Calculated properties

- SnGeO4 (I-4m2), +2% biaxial strain in the (001) plane: GGA-PBEsol volume per atom 12.4 Å³/atom
- non-crystalline La$_{18.18}$Hf$_{18.18}$O$_{63.64}$, interstitial silver atom, averaged over sites: HSE (remark: this method failed its lab check; a learned potential made the glass) Anderson effective correlation energy U for the +1 charge state 3.32 eV, Anderson effective correlation energy U for the 0 charge state -0.63 eV
- IrAsS (Pca2$_1$, No. 29): r²SCAN root-mean-square displacement of Ir along one axis at 298 K 0.047 angstrom, root-mean-square displacement of As along one axis at 298 K 0.053 angstrom, root-mean-square displacement of S along one axis at 298 K 0.056 angstrom
- Zr3S2Te2Se2 (P1), P1 order with 60% unlike pairs: r²SCAN+D3(BJ) energy relative to the P1 ordering with 67% unlike pairs 1.114 meV/atom
- Ti3Pd2In3 (Immm): r²SCAN elastic tensor component C$_{11}$ 164 GPa, elastic tensor component C$_{12}$ 68.0 GPa, elastic tensor component C$_{13}$ 112 GPa, elastic tensor component C$_{22}$ 164 GPa, elastic tensor component C$_{23}$ 103 GPa, elastic tensor component C$_{33}$ 162 GPa
- Sn$_2$TeSe$_4$S$_2$ (C2, No. 5): r²SCAN (remark: doubtful: it includes the strain energy of another functional's geometry) ΔH$_f$ -0.29 eV/atom
- ordered Mg$_{0.5}$Cd$_{0.5}$Te (I$\bar{4}$2d, No. 122), interstitial hydrogen atom: HSE (+1/-1) charge transition level above the VBM 1.33 eV, (+1/-1) charge transition level below the CBM 1.12 eV
- Ti$_2$Pd$_6$Au (C2/m, No. 12): r²SCAN ΔH$_f$ -0.54 eV/atom
- Ca$_2$Ni$_3$O$_8$ (C2/m, No. 12): r²SCAN+U root-mean-square displacement of Ca along one axis at 0 K 0.045 angstrom, root-mean-square displacement of Ni along one axis at 0 K 0.033 angstrom, root-mean-square displacement of O along one axis at 0 K 0.052 angstrom
- Mg$_2$HgS$_3$ (Fdd2, No. 43): DFT-LDA density ρ 4.22 g/cm³, formation energy ΔE$_{cp}$ relative to the most competing phases 60 meV/atom
- K$_2$NaGaP$_2$(101) surface (Ibam, No. 72), terminated by P over K$_2$NaGa: r²SCAN+rVV10 E$_{surf}$ 0.53 J m-2
- lanthanum yttrium sulfide (LaYS$_3$) (Cmcm, No. 63): GGA-PBEsol lowest q = 0 optical phonon frequency ν$_{opt}$ (minus sign if imaginary) 68.81 cm-1
- BaIr$_2$B$_2$ (I4/mmm, No. 139): r²SCAN with spin–orbit coupling (remark: The undoped crystal's own electrons and holes change the coefficient by 10 μV/K or more up to 10²¹ per cm³ at 300 K, up to 10²¹ at 600 K and up to 10²¹ at 900 K, and the second set's often at heavier doping and lower temperature too. Those values hang on the overlap, and on giving electrons and holes the same relaxation time. r2SCAN can close a real gap. HSE06 gives these bands no gap) σ$_a$/τ (undoped, 300 K) 240 ×10¹⁸ per Ω m s, σ$_a$/τ (undoped, 600 K) 230 ×10¹⁸ per Ω m s, σ$_a$/τ (undoped, 900 K) 240 ×10¹⁸ per Ω m s, c-axis electrical conductivity per relaxation time σ/τ of the undoped material at 300 K 130 ×10¹⁸ per Ω m s, c-axis electrical conductivity per relaxation time σ/τ of the undoped material at 600 K 130 ×10¹⁸ per Ω m s, c-axis electrical conductivity per relaxation time σ/τ of the undoped material at 900 K 130 ×10¹⁸ per Ω m s
- Y6Ge3Se2S (C2/m), +1.5% biaxial strain in the (001) plane: GGA-PBEsol lowest q = 0 optical phonon frequency ν$_{opt}$ (minus sign if imaginary) 97.50 cm-1
- ScCrN2 (R-3m), (10-11) surface, ending in half a plane of Sc over N, from the bulk band edges: HSE surface ionisation energy 2.83 eV
- CsRuBr6 (F-43m), 99Ru Mössbauer spectrum: r²SCAN+rVV10 Ru isomer shift δ (vs. Ru metal) -0.28 mm/s, quadrupolar coupling constant at the Ru nucleus -0.01 mm/s, electric field gradient (EFG) V$_{zz}$ at ruthenium nuclei -0.16 ×10²¹ V/m², electric field gradient asymmetry η at the ruthenium nucleus 0.00
- La4PtPSe2 (P2/m, #10): r²SCAN+rVV10 lanthanum 5d occupation number per atom 2.0, La 5d-band center vs. E$_F$ (occupied states) -2.79 eV, lanthanum 4f occupation number per atom 0.2, La 4f-band center vs. E$_F$ (occupied states) -2.60 eV, platinum 5d occupation number per atom 8.9, Pt 5d-band center vs. E$_F$ (occupied states) -3.60 eV
- Sr2Pd3Zn4Ga (P-4m2): r²SCAN free-carrier plasma energy without interband screening 4.79 eV, lowest principal unscreened plasma frequency 4.03 eV, lowest-energy plasmon 10.99 eV, negative of the ratio of the real to the imaginary part of the permittivity at 633 nm 1.0, opaque-surface solar absorptance α$_{sol}$ 30 %, visible light transmission (VLT) through a 10 nm film 33 %
- Rb$_2$LiCoBr$_6$ (P$\bar{3}$m1, No. 164): r²SCAN+U+rVV10 volume per atom 28.8 Å³/atom
- chalcopyrite cadmium tin arsenide, -1.5% equibiaxial strain in (100), other strain components zero: PET-OMat-S (machine-learned potential) energy difference ΔE with respect to the unstrained lattice 4.129 meV/atom, average of the two in-plane principal stresses (tension taken as positive) -1.573 GPa
- K$_2$CdSn (Cmcm, No. 63): SCAN (remark: doubtful: it includes the strain energy of another functional's geometry) ΔH$_f$ -0.29 eV/atom
- V$_2$Hg$_2$C (P$\bar{3}$m1, No. 164): r²SCAN net magnetic moment μ 0.00 Bohr magnetons per atom
- La$_4$SnAsTe$_2$ (P2/m, No. 10): BEEF-vdW ΔH$_f$ -1.40 eV/atom
- SrBiO$_3$ (R$\bar{3}$c, No. 167): r²SCAN with spin–orbit coupling (remark: The undoped crystal's own electrons and holes change the coefficient by 10 μV/K or more up to 10²¹ per cm³ at 300 K, up to 10²¹ at 600 K and up to 10²¹ at 900 K, and the second set's often at heavier doping and lower temperature too. Those values hang on the overlap, and on giving electrons and holes the same relaxation time. r2SCAN can close a real gap. HSE06 gives these bands no gap) intrinsic Seebeck coefficient at 300 K with DOS scattering 3 μV K⁻¹, intrinsic Seebeck coefficient at 600 K with DOS scattering 2 μV K⁻¹, intrinsic Seebeck coefficient at 900 K with DOS scattering 2 μV K⁻¹
- LiPH$_2$Se$_2$ (C2/m, No. 12): r²SCAN+rVV10 effective mass of electrons at an angle of 18° to the crystallographic a axis 0.26 m_e, electron m* (∥ b) 0.62 m_e, conduction-band effective mass at 18° from the normal to the (001) plane 1.3 m_e
- Li2PaBr6 (P-31m): r²SCAN+rVV10 avg. Bader vol. (Li) 3.9 Å³, avg. Bader vol. (Pa) 20.5 Å³, avg. Bader vol. (Br) 38.2 Å³
- PrCuPb (P6$_3$/mmc, No. 194): r²SCAN with spin–orbit coupling (remark: The undoped crystal's own electrons and holes change the coefficient by 10 μV/K or more up to 10²¹ per cm³ at 300 K, up to 10²¹ at 600 K and up to 10²¹ at 900 K, and the second set's often at heavier doping and lower temperature too. Those values, of which some even have their sign reversed, hang on the overlap, and on giving electrons and holes the same relaxation time. r2SCAN can close a real gap. In the DFT code and without spin-orbit coupling, HSE06 gives these bands no gap) intrinsic Seebeck coefficient at 300 K with DOS scattering 16 μV K⁻¹, intrinsic Seebeck coefficient at 600 K with DOS scattering 20 μV K⁻¹, intrinsic Seebeck coefficient at 900 K with DOS scattering 21 μV K⁻¹
- ZrCoSi (Pnma, No. 62): r²SCAN average linear thermal expansion coefficient at 100 K 3.9 ppm/K, average linear thermal expansion coefficient at 200 K 6.8 ppm/K, average linear thermal expansion coefficient at 300 K 7.7 ppm/K, average linear thermal expansion coefficient at 400 K 8.1 ppm/K, average linear thermal expansion coefficient at 500 K 8.2 ppm/K, average linear thermal expansion coefficient at 700 K 8.3 ppm/K
- ordered Hg$_{0.25}$Zn$_{0.75}$Te (Pmn2$_1$, No. 31), self-trapped hole polaron: r²SCAN+rVV10 (remark: no self-trapped carrier was found) trapping energy E$_{trap}$ 0.00 eV
- CoMoO3(SeO3)·H2O (P-1, No. 2): r²SCAN+U elastic tensor component C$_{45}$ -14.1 GPa, elastic tensor component C$_{46}$ 1.3 GPa, elastic tensor component C$_{56}$ 0.2 GPa
- ordered AlAs$_{0.5}$P$_{0.5}$ (R3m, No. 160): PET-OMat-S (machine-learned potential) volume per atom 22.2 Å³/atom
- K$_2$PaV$_2$O$_7$ (C2/m, No. 12): r²SCAN+U effective mass of electrons at an angle of 8° to [101] 2.4 m_e, electron m* (∥ b) 5.8 m_e, effective mass of electrons at an angle of 15° to [10$\bar{1}$] 8.8 m_e